Simulation summary

C42H30N2O2 (space group P-1) by r2SCAN+rVV10 → abs(CQ) for N 4.95 MHz, highest-frequency N NQR line 4.00 MHz
V2CoPd9 (space group P4/mmm, #123) by DFT-r2SCAN → abs(CQ) for Co 33.2 MHz, highest-frequency Co NQR line 7.11 MHz
BiAuO3 (space group Pnma, #62) by r2SCAN+rVV10 → abs(CQ) for Bi 94.9 MHz, highest-frequency Bi NQR line 14.8 MHz
La2MnCuAs2O2 (space group P-4m2, #115) by DFT-r2SCAN → abs(CQ) for Mn 14.9 MHz, highest-frequency Mn NQR line 4.48 MHz, Cu-site Vzz 1.32 ×10²¹ V/m², Cu quadrupolar asymmetry parameter ηQ 0.00, abs(CQ) for Cu 7.03 MHz, highest-frequency Cu NQR line 3.52 MHz
ScPd5Al2 (space group I4/mmm, #139) by DFT-r2SCAN → abs(CQ) for Al 2.70 MHz, highest-frequency Al NQR line 0.810 MHz
Ba2OIF (space group Cmme, #67) by r2SCAN+rVV10 → abs(CQ) for O 0.609 MHz, highest-frequency O NQR line 0.167 MHz, I-site Vzz -2.93 ×10²¹ V/m², I quadrupolar asymmetry parameter ηQ 0.21, abs(CQ) for I 48.7 MHz, highest-frequency I NQR line 14.5 MHz
SrCa2Bi2 (space group P-3m1) by r2SCAN+rVV10 → abs(CQ) for Ca 0.659 MHz, highest-frequency Ca NQR line 0.141 MHz, Bi-site Vzz 6.50 ×10²¹ V/m², Bi quadrupolar asymmetry parameter ηQ 0.00, abs(CQ) for Bi 66.3 MHz, highest-frequency Bi NQR line 11.1 MHz
HgGaAlS4 (space group I-4) by DFT-r2SCAN → abs(CQ) for Al 1.78 MHz, highest-frequency Al NQR line 0.534 MHz, S-site Vzz -8.61 ×10²¹ V/m², S quadrupolar asymmetry parameter ηQ 0.52, abs(CQ) for S 14.4 MHz, highest-frequency S NQR line 7.54 MHz
tetragonal double perovskite Sr2ZnWO6 by DFT-r2SCAN → abs(CQ) for Zn 1.87 MHz, highest-frequency Zn NQR line 0.562 MHz, W-site Vzz 2.62 ×10²¹ V/m², W quadrupolar asymmetry parameter ηQ 0.00
Hf2CoIr2CuGa2 (space group P-4m2) by DFT-r2SCAN → abs(CQ) for Co 1.54 MHz, highest-frequency Co NQR line 0.330 MHz, Ga-site Vzz -0.57 ×10²¹ V/m², Ga quadrupolar asymmetry parameter ηQ 0.52, abs(CQ) for Ga 2.37 MHz, highest-frequency Ga NQR line 1.24 MHz
NaPaBrCl4 (space group C2/m, #12) by r2SCAN+rVV10 → abs(CQ) for Br 94.4 MHz, highest-frequency Br NQR line 48.5 MHz
CsZnGaAs2 (space group C2/m) by r2SCAN+rVV10 → abs(CQ) for Zn 12.7 MHz, highest-frequency Zn NQR line 3.71 MHz, Ga-site Vzz 6.81 ×10²¹ V/m², Ga quadrupolar asymmetry parameter ηQ 0.25, abs(CQ) for Ga 28.2 MHz, highest-frequency Ga NQR line 14.2 MHz
Mg14ZnIn (space group P4/mmm, #123) by DFT-r2SCAN → abs(CQ) for In 48.7 MHz, highest-frequency In NQR line 8.12 MHz
RbHg2UCl6 (space group P-3m1, #164) by r2SCAN+rVV10 → abs(CQ) for Cl 9.10 MHz, highest-frequency Cl NQR line 4.58 MHz
GdNiO3 (space group R-3c, #167) by r2SCAN+U → abs(CQ) for Ni 2.66 MHz, highest-frequency Ni NQR line 1.33 MHz, O-site Vzz 10.7 ×10²¹ V/m², O quadrupolar asymmetry parameter ηQ 0.07, abs(CQ) for O 6.65 MHz, highest-frequency O NQR line 1.99 MHz
BaMgPdGa (space group R3m) by DFT-r2SCAN → abs(CQ) for Mg 14.1 MHz, highest-frequency Mg NQR line 4.24 MHz, Pd-site Vzz 4.77 ×10²¹ V/m², Pd quadrupolar asymmetry parameter ηQ 0.00, abs(CQ) for Pd 76.2 MHz, highest-frequency Pd NQR line 22.8 MHz
Re2SbO6 (space group C2/c) by DFT-r2SCAN → abs(CQ) for Sb 448 MHz, highest-frequency Sb NQR line 133 MHz
Y4Ni2Ru (space group C2/m, #12) by DFT-r2SCAN → abs(CQ) for Ru 88.0 MHz, highest-frequency Ru NQR line 24.0 MHz